First-principles data

Q: What does HSE06 hybrid DFT give for Al4GeSnO10 (Amm2)?
A: The calculated VBM–CBM gap is 5.5 eV.

Task: estimate the r2SCAN meta-GGA result for CaFe2Si2B (P4/mmm).
Answer: mean-field ordering temperature 1430 K and T_CW 1300 K

Task: estimate the r²SCAN + SOC result for holes in pyrochlore La2Ti2O7 (Fd-3m).
Answer: 900 K Seebeck coefficient when doped to 1e+18 carriers per cubic centimeter 810 μV/K, 900 K Seebeck coefficient when doped to 1e+19 carriers per cubic centimeter 612 μV/K, 900 K Seebeck coefficient when doped to 1e+20 carriers per cubic centimeter 414 μV/K and 900 K Seebeck coefficient when doped to 1e+21 carriers per cubic centimeter 218 μV/K

Task: estimate the r²SCAN+U result for a (102) slab of BaV3O8 (P-1) (terminated by half a layer of O over O).
Answer: sphere-integrated magnetic moment of the topmost vanadium atoms 0.01 μ_B

Task: estimate the r2SCAN meta-GGA result for Y4Bi2O11 (C2).
Answer: heat of formation -2.7 eV atom⁻¹

Task: estimate the G0W0@r²SCAN result for TaNi4Al3 (R-3m).
Answer: excited-electron lifetime at 2 eV from one-shot GW 5.9 fs, λ_IMFP of electrons at an energy of 2 eV (G0W0) 2.5 nm, λ_IMFP of electrons at an energy of 5 eV (G0W0) 1.5 nm, inelastic lifetime τ of 2 eV holes in the G0W0 approximation 5.3 fs and hole λ_inel (2 eV, G₀W₀) 0.6 nm

Q: What does r2SCAN meta-GGA give for TaNbW (Cmcm)?
A: The Ta 5d PDOS at E_F (states/eV/Ta atom) is 0.78, the Nb 4d PDOS at E_F (states/eV/Nb atom) is 0.77 and the W 5d PDOS at E_F (states/eV/W atom) is 0.88.

Q: What does r2SCAN meta-GGA give for Ag3In2Ga5 (C2/c)?
A: The principal component of the electric field gradient at the indium site is 5.99 ×10²¹ V/m², the electric field gradient asymmetry η at the indium nucleus is 0.59, the size of the In NMR quadrupolar coupling C_Q is 112 MHz and the max. NQR freq. (In) is 18.1 MHz.

Task: estimate the r²SCAN with HSE06 band edges result for N substituting for O (NO) in Bi3InMo2O12 (C2/c) (Wyckoff position 8f (0.09, 0.48, 0.09)).
Answer: number of unpaired electrons (q = +2) 1, number of unpaired electrons (q = +1) 0.00 and number of unpaired electrons (q = -1) 0.00

Task: estimate the r2SCAN meta-GGA result for Mg3Zn2In (P4/mmm).
Answer: cell volume per atom 19 Å³ per atom

Q: What does r2SCAN meta-GGA give for Fe4SiGe3 (Im-3m) (remark: doubtful)?
A: The N(E) within ~0.4 eV of E_F is 0.427 states/eV per atom.

Task: estimate the r²SCAN+rVV10 result for Hg3(SeO4)(TeO3)2 (P21).
Answer: Pugh's ductility index (B/G) 3.76, v_l 3.36 km s⁻¹, v_t 1.49 km s⁻¹, Debye-averaged speed of sound 1.68 km s⁻¹, Θ_D 203 K and amorphous limit of the lattice thermal conductivity 0.58 W/mK

Q: What does PBEsol+SOC give for BaSrCaFeO5 (Imm2) (remark: doubtful: the k-mesh, or the interpolation on it, may be too coarse)?
A: The net spin moment is 0.3 μB/atom.

Q: What does r2SCAN meta-GGA give for Rb3LuSb2O6 (P-3m1)?
A: The hull distance is 0.0 meV/atom, the atomization energy per atom is 4.53 eV atom⁻¹, the calculated density is 5.39 g/cc and the formation energy per atom including spin-orbit coupling is -2.135 eV atom⁻¹.

Q: What does r2SCAN meta-GGA give for Mg3Al2N4 (C2/c)?
A: The cell volume per atom is 11 Å³ per atom.

Task: estimate the r2SCAN meta-GGA result for YMgNiPd (F-43m).
Answer: 4d orbital population per Y atom (occupied states) 2.3, Y 4d-band center vs. E_F (occupied states) -2.43 eV, 3d orbital population per Ni atom (occupied states) 9.0, Ni 3d-band center vs. E_F (occupied states) -1.52 eV, 4d orbital population per Pd atom (occupied states) 9.4 and Pd 4d-band center vs. E_F (occupied states) -3.43 eV

Q: What does r²SCAN+U give for MgV4O10 (P-1)?
A: The calculated density is 3.54 g/cc and the E_hull (compound itself excluded from the hull) is 17 meV/atom.

Q: What does r2SCAN meta-GGA give for Zn3CdO2S2 (C2) (biaxial ε_∥ = +2%, (001) plane)?
A: The lowest zone-center optical phonon frequency (negative if imaginary) is 80.39 cm^-1, the mean high-frequency relative permittivity is 5.418 and the directionally averaged long-wavelength refractive index is 2.328.

Task: estimate the r2SCAN meta-GGA result for Ba3SrMo4O16 (P1).
Answer: largest linear electro-optic coefficient 0.33 pm/V, largest EO figure of merit n³r 2.06 pm/V and max. EO figure of merit n³r/ε_r (ε_r parallel to the field) 0.22 pm/V

Task: estimate the HSE06 hybrid DFT result for Cl on O's site in β-Al2TiO5 (Cmcm) (site 8f at 0 0.04 0.62).
Answer: (+/0) level relative to the valence band maximum 3.70 eV and (+/0) level's depth below the conduction band minimum 1.05 eV

Q: What does r²SCAN+U give for MgNiO2 (R-3m)?
A: The Pugh's ductility index (B/G) is 1.56, the v_l is 8.23 km s⁻¹, the v_t is 4.84 km s⁻¹, the Debye-averaged speed of sound is 5.36 km s⁻¹, the Θ_D is 761 K and the amorphous limit of the lattice thermal conductivity is 2.3 W/mK.

Q: What does HSE06 + SOC give for hole transport in rock-salt stannous selenide?
A: The 600 K Seebeck coefficient when doped to 1e+18 carriers per cubic centimeter is -22 μV/K, the 600 K Seebeck coefficient when doped to 1e+19 carriers per cubic centimeter is 92 μV/K, the 600 K Seebeck coefficient when doped to 1e+20 carriers per cubic centimeter is 145 μV/K and the 600 K Seebeck coefficient when doped to 1e+21 carriers per cubic centimeter is 73 μV/K.

Q: What does r2SCAN meta-GGA give for Ca2(SO3)(SO4) (P-1)?
A: The average QTAIM atomic volume of Ca is 12.4 Å³, the average QTAIM atomic volume of S is 7.9 Å³ and the average QTAIM atomic volume of O is 14.7 Å³.

Task: estimate the r²SCAN+D3(BJ) result for Sn3SiS4Se4 (P2/m) (-0.75% biaxial strain in the (100) plane).
Answer: effective mass of electrons 0.38 m_0

Q: What does r2SCAN meta-GGA give for AgMgPO4 (I-4)?
A: The largest linear electro-optic coefficient is 3.18 pm/V, the largest EO figure of merit n³r is 13.6 pm/V and the max. EO figure of merit n³r/ε_r (ε_r parallel to the field) is 2.27 pm/V.

Q: What does r2SCAN meta-GGA give for CaPdGe2 (Immm)?
A: The B_0 is 86 GPa.

Q: What does GGA-PBEsol give for Mg3Cu4Sn (I4/mmm)?
A: The B_0 is 85 GPa.

Task: estimate the HSE06 hybrid DFT result for Na on Ca's site next to Na on Ca's site in CaF2 (Fm-3m).
Answer: complex binding energy (Na_Ca[0] + Na_Ca[+] → (Na_Ca–Na_Ca)[+], energy released on pairing) 0.43 eV, complex binding energy (Na_Ca[0] + Na_Ca[0] → (Na_Ca–Na_Ca)[0], energy released on pairing) 0.44 eV, complex binding energy (Na_Ca[-] + Na_Ca[0] → (Na_Ca–Na_Ca)[-], energy released on pairing) 0.33 eV and complex binding energy (Na_Ca[-] + Na_Ca[-] → (Na_Ca–Na_Ca)[2-], energy released on pairing) -0.52 eV

Task: estimate the r2SCAN meta-GGA result for Pb2BiNbO6 (C2/m).
Answer: calculated density 8.961 g/cc, nearest-neighbor distance averaged over all atoms 2.130 Å, length of lattice vector a 10.10 Å, unit-cell edge length b 5.888 Å, unit-cell edge length c 6.134 Å and β (conventional cell) 124.4 °

Q: What does r2SCAN meta-GGA give for ScB12H12 (C2/c)?
A: The average QTAIM atomic volume of Sc is 13.6 Å³, the average QTAIM atomic volume of B is 6.6 Å³ and the average QTAIM atomic volume of H is 10.5 Å³.

Task: estimate the PBEsol+D3 result for MgAl2P2 (P6_3/mmc).
Answer: heat of formation -0.5 eV atom⁻¹

Q: What does r²SCAN+U give for CuO (P6222)?
A: The heat of formation is -0.7 eV atom⁻¹.
In experiments on CuO (monoclinic, C2/c), the formation enthalpy is -157.3 kJ/mol.